First-principles data

## Mg4 Ra2 S1 Se5 (space group C2)
PET-MAD-S 1.6 (machine-learned potential) results
unit cell volume: 646.2 Å³
number of formula units Z: 2

## Ge1 Te2 Zn1 (space group P4/mmm)
PBEsol results
unit cell volume (4 atoms): 95.94 Å³

## monoclinic CeTaO4 (space group P21/c)
r2SCAN results
unit cell volume: 322.6 Å³
number of formula units Z: 4

## C1 N2 Nb1 Ti2 (space group I4mm)
PBEsol results
unit cell volume: 119.3 Å³
number of formula units Z: 2
volume per atom: 9.940 Å³

## ZnCdAs4 (space group F222)
PBEsol results
unit cell volume: 542.7 Å³
number of formula units Z: 4

## Au3 Te2 Tl2 (space group C2/m)
r2SCAN+rVV10 results
unit cell volume (Z = 4): 781.2 Å³

## Y3ScGe8 (space group C222)
HSE06 results
unit cell volume (24 atoms): 508.9 Å³

## LaNiGe3 (space group I4mm)
r2SCAN results
unit cell volume (10 atoms): 187.9 Å³

## Heusler MgNi2Sn
r2SCAN results
unit cell volume (Z = 4): 228.0 Å³

## Ag1 Pd1 Ti2 (space group Fm-3m)
MACE-MPA-0 (machine-learned potential) results
unit cell volume (16 atoms): 271.3 Å³
volume per atom: 16.96 Å³

## Mn1 Ti4 Zr1 (space group P-1)
r2SCAN results
unit cell volume: 100.9 Å³
number of formula units Z: 1
volume per atom: 16.82 Å³

## Hf1 O2 (space group P42/nmc)
r2SCAN+D3(BJ)-ATM results
unit cell volume: 66.18 Å³
number of atoms in the cell: 6
volume per atom: 11.03 Å³

## vacancy-ordered double perovskite K2SnBr6 (space group Fm-3m)
vdW-DF-cx results
unit cell volume: 1175 Å³
number of formula units Z: 4

## Ba1 In1 Zn1 (space group P-6m2)
PBEsol results
unit cell volume (3 atoms): 88.19 Å³
volume per atom: 29.40 Å³

## BaPbTi2O6 (space group Imm2)
SevenNet-l3i5+D3(BJ) (machine-learned potential) results
unit cell volume: 256.9 Å³
number of formula units Z: 2

## Br2 Cs1 (space group I4/mmm)
r2SCAN results
unit cell volume: 542.8 Å³
number of atoms in the cell: 12

## Cd4 Mg3 Se16 Sn1 Zn8 (space group Pm)
HSEsol results
unit cell volume (Z = 1): 795.8 Å³

## Si2 Sr1 Tc2 (space group I4/mmm)
r2SCAN results
unit cell volume: 186.0 Å³
number of atoms in the cell: 10

## Fr1 Hg1 Li1 Se1 Te1 (space group C2221)
PET-MAD-S 1.6+D3(BJ) (machine-learned potential) results
unit cell volume: 640.6 Å³
number of atoms in the cell: 20

## famatinite-type In0.75Ga0.25As
BEEF-vdW results
unit cell volume: 457.7 Å³
number of atoms in the cell: 16

## N1 Na1 O2 W1 (space group C2/c)
r2SCAN+rVV10 results
unit cell volume: 584.8 Å³
number of atoms in the cell: 40

## B4 MgSe
PET-MAD-S 1.6 (machine-learned potential) results
unit cell volume: 105.6 Å³
number of formula units Z: 2
volume per atom: 26.39 Å³

## C1 Ge9 (space group Imm2)
r2SCAN results
unit cell volume: 406.6 Å³
number of atoms in the cell: 20
volume per atom: 20.33 Å³

## KMgCl3 (space group Pm-3m)
r2SCAN+rVV10 results
unit cell volume (Z = 1): 120.2 Å³

## F5 Fe1 V1 (space group P42/mnm)
r2SCAN+U results
unit cell volume (28 atoms): 358.4 Å³

## C11H12N4S2 (space group P-1)
r2SCAN+rVV10 results
unit cell volume: 587.5 Å³
number of formula units Z: 2

## As1 Cl6 Cs3 (space group R-3c)
r2SCAN+rVV10 results
unit cell volume (hexagonal axes, 60 atoms): 2192 Å³
volume per atom: 36.54 Å³

## Au3 La4 Li1 (space group Pmm2)
PBEsol results
unit cell volume (8 atoms): 213.9 Å³

## hcp Al (space group P63/mmc)
LDA results
unit cell volume (2 atoms): 31.56 Å³
volume per atom: 15.78 Å³

## melilite-type Ca2BeSi2O7
r2SCAN results
unit cell volume: 273.8 Å³
number of formula units Z: 2

## Ba2 Na2 O2 S4 U1 (space group P-1)
PET-OMat-S (machine-learned potential) results
unit cell volume: 263.5 Å³
number of atoms in the cell: 11
volume per atom: 23.95 Å³

## ZrO2 (space group Pbcn)
r2SCAN results
unit cell volume: 149.5 Å³
number of formula units Z: 4
volume per atom: 12.46 Å³